| compound | symmetry | functional | result |
|---|---|---|---|
| hexagonal CuNi | P-6m2 | r2SCAN + spin-orbit coupling | μ<sub>orb</sub> of Ni (spins ∥ c) 0.046 Bohr magnetons; m<sub>orb</sub>(Ni) for M ∥ a 0.036 Bohr magnetons |
| VCo | Pm-3m | r2SCAN + spin-orbit coupling | m<sub>orb</sub>(V) for M ∥ a 0.005 Bohr magnetons; m<sub>orb</sub>(Co) for M ∥ a 0.041 Bohr magnetons |
| cubic Fe<sub>4</sub>MnNb | F-43m | r2SCAN + spin-orbit coupling | m<sub>orb</sub>(Nb) for M ∥ a -0.018 Bohr magnetons; m<sub>orb</sub>(Mn) for M ∥ a -0.003 Bohr magnetons; m<sub>orb</sub>(Fe) for M ∥ a 0.034 Bohr magnetons |
| rhombohedral Zn<sub>9</sub>Ti<sub>2</sub>Hf | R-3m | r2SCAN + spin-orbit coupling | μ<sub>orb</sub> of Ti (spins ∥ c) -0.012 Bohr magnetons |
| tetragonal PtCrTi<sub>2</sub> | P4/mmm | r2SCAN + spin-orbit coupling | μ<sub>orb</sub> of Pt (spins ∥ c) -0.010 Bohr magnetons; m<sub>orb</sub>(Ti) for M ∥ a -0.005 Bohr magnetons; m<sub>orb</sub>(Pt) for M ∥ a -0.010 Bohr magnetons |
| trigonal CrTeBr | P3m1 | r2SCAN + spin-orbit coupling | μ<sub>orb</sub> of Br (spins ∥ c) 0.002 Bohr magnetons; m<sub>orb</sub>(Br) for M ∥ a 0.002 Bohr magnetons |
| rhombohedral VTiO<sub>3</sub> | R3c | r2SCAN + spin-orbit coupling | μ<sub>orb</sub> of V (spins ∥ c) -0.027 Bohr magnetons; m<sub>orb</sub>(V) for M ∥ a -0.024 Bohr magnetons |
| monoclinic PtNi<sub>2</sub>Co<sub>2</sub> | C2/m | r2SCAN + spin-orbit coupling | orbital moment μ<sub>L</sub> of Co for b-axis magnetisation 0.076 Bohr magnetons; Co orbital moment for magnetization along [0.53 0 1] 0.075 Bohr magnetons; Pt orbital moment for magnetization along [0.53 0 1] 0.095 Bohr magnetons |
| orthorhombic Fe<sub>2</sub>CrC | Pnma | r2SCAN + spin-orbit coupling | m<sub>orb</sub>(Cr) for M ∥ a -0.011 Bohr magnetons; μ<sub>orb</sub> of Fe (spins ∥ c) 0.039 Bohr magnetons |
| Fe5NiRh6 | Cmmm | r2SCAN + spin-orbit coupling | orbital moment μ<sub>L</sub> of Ni for b-axis magnetisation 0.080 Bohr magnetons; μ<sub>orb</sub> of Ni (spins ∥ c) 0.085 Bohr magnetons |
| tetragonal ZnCrZr<sub>2</sub> | P4/mmm | r2SCAN + spin-orbit coupling | μ<sub>orb</sub> of Cr (spins ∥ c) -0.041 Bohr magnetons; m<sub>orb</sub>(Cr) for M ∥ a -0.030 Bohr magnetons |
| monoclinic Co<sub>2</sub>ZrSc<sub>2</sub> | C2/c | r2SCAN + spin-orbit coupling | orbital moment μ<sub>L</sub> of Sc for b-axis magnetisation 0.000 Bohr magnetons |
| orthorhombic CoHf<sub>3</sub>N | Cmcm | r2SCAN + spin-orbit coupling | m<sub>orb</sub>(Co) for M ∥ a 0.062 Bohr magnetons; orbital moment μ<sub>L</sub> of Co for b-axis magnetisation 0.065 Bohr magnetons |
| orthorhombic MnNiK<sub>2</sub>S<sub>4</sub> | Fddd | r2SCAN + spin-orbit coupling | orbital moment μ<sub>L</sub> of Ni for b-axis magnetisation 0.071 Bohr magnetons |
| trigonal Ir<sub>2</sub>RuCo<sub>2</sub> | P-3m1 | r2SCAN + spin-orbit coupling | μ<sub>orb</sub> of Co (spins ∥ c) 0.094 Bohr magnetons; m<sub>orb</sub>(Co) for M ∥ a 0.082 Bohr magnetons |
| Nb2Fe3Zn | R-3m | r2SCAN + spin-orbit coupling | μ<sub>orb</sub> of Nb (spins ∥ c) -0.011 Bohr magnetons; m<sub>orb</sub>(Nb) for M ∥ a -0.008 Bohr magnetons |
| tetragonal Zn<sub>2</sub>V | I4/mmm | r2SCAN + spin-orbit coupling | μ<sub>orb</sub> of V (spins ∥ c) -0.021 Bohr magnetons; V orbital magnetic moment (spin quantization axis along [1 −1 0]) -0.025 Bohr magnetons |
| orthorhombic NiMnP<sub>2</sub> | Pmc2<sub>1</sub> | r2SCAN + spin-orbit coupling | m<sub>orb</sub>(Ni) for M ∥ a -0.001 Bohr magnetons; orbital moment μ<sub>L</sub> of Ni for b-axis magnetisation -0.004 Bohr magnetons |
| MgCrSi2O6 | C2/c | r2SCAN + spin-orbit coupling | orbital moment μ<sub>L</sub> of Cr for b-axis magnetisation -0.025 Bohr magnetons |
| orthorhombic Ir<sub>3</sub>Rh<sub>3</sub>Cr<sub>2</sub> | Pmmm | r2SCAN + spin-orbit coupling | orbital moment μ<sub>L</sub> of Cr for b-axis magnetisation 0.035 Bohr magnetons; m<sub>orb</sub>(Cr) for M ∥ a 0.020 Bohr magnetons |
| ZrTiTa2 | F-43m | r2SCAN + spin-orbit coupling | m<sub>orb</sub>(Ti) for M ∥ a -0.059 Bohr magnetons |
| monoclinic Ir<sub>2</sub>Ni<sub>6</sub>V | C2/m | r2SCAN + spin-orbit coupling | V orbital magnetic moment (spin quantization axis along [201]) -0.008 Bohr magnetons |
| tetragonal RhMnTa<sub>2</sub> | P4/mmm | r2SCAN + spin-orbit coupling | μ<sub>orb</sub> of Ta (spins ∥ c) -0.006 Bohr magnetons; μ<sub>orb</sub> of Rh (spins ∥ c) -0.001 Bohr magnetons; m<sub>orb</sub>(Mn) for M ∥ a -0.004 Bohr magnetons |
| cubic GdKCs<sub>2</sub>Cl<sub>6</sub> | Fm-3m | r2SCAN + spin-orbit coupling | m<sub>orb</sub>(Gd) for M ∥ a 0.013 Bohr magnetons |
| cubic FeCu<sub>6</sub>GeSe<sub>8</sub> | F-43m | r2SCAN + spin-orbit coupling | m<sub>orb</sub>(Cu) for M ∥ a 0.007 Bohr magnetons; m<sub>orb</sub>(Fe) for M ∥ a 0.063 Bohr magnetons |
| La2FeAuC | P4/mmm | r2SCAN + spin-orbit coupling | μ<sub>orb</sub> of Fe (spins ∥ c) 0.053 Bohr magnetons; μ<sub>orb</sub> of Au (spins ∥ c) -0.012 Bohr magnetons; m<sub>orb</sub>(Fe) for M ∥ a 0.030 Bohr magnetons |
| rhombohedral Al<sub>4</sub>PtNiCo<sub>2</sub> | R-3m | r2SCAN + spin-orbit coupling | μ<sub>orb</sub> of Co (spins ∥ c) 0.028 Bohr magnetons; μ<sub>orb</sub> of Ni (spins ∥ c) 0.015 Bohr magnetons; μ<sub>orb</sub> of Pt (spins ∥ c) 0.015 Bohr magnetons; m<sub>orb</sub>(Ni) for M ∥ a 0.014 Bohr magnetons; m<sub>orb</sub>(Pt) for M ∥ a 0.016 Bohr magnetons |
| tetragonal Ni<sub>15</sub>VSb<sub>4</sub> | P4/mmm | r2SCAN + spin-orbit coupling | μ<sub>orb</sub> of V (spins ∥ c) -0.003 Bohr magnetons; m<sub>orb</sub>(V) for M ∥ a 0.000 Bohr magnetons |
| hexagonal Al<sub>3</sub>CrLa<sub>2</sub> | P6<sub>3</sub>/mmc | r2SCAN + spin-orbit coupling | μ<sub>orb</sub> of Cr (spins ∥ c) -0.036 Bohr magnetons; m<sub>orb</sub>(La) for M ∥ a -0.002 Bohr magnetons; m<sub>orb</sub>(Cr) for M ∥ a -0.025 Bohr magnetons |
| tetragonal Rh<sub>9</sub>CrW<sub>2</sub> | P4/mmm | r2SCAN + spin-orbit coupling | μ<sub>orb</sub> of W (spins ∥ c) -0.012 Bohr magnetons; m<sub>orb</sub>(W) for M ∥ a -0.014 Bohr magnetons |
| cubic V<sub>3</sub>TiN<sub>4</sub> | Pm-3m | r2SCAN + spin-orbit coupling | V orbital magnetic moment (spin quantization axis along [111]) -0.022 Bohr magnetons; V orbital magnetic moment (spin quantization axis along [1 −1 0]) -0.019 Bohr magnetons |
| cubic GdKFr<sub>2</sub>At<sub>6</sub> | Fm-3m | r2SCAN + spin-orbit coupling | m<sub>orb</sub>(Gd) for M ∥ a 0.059 Bohr magnetons |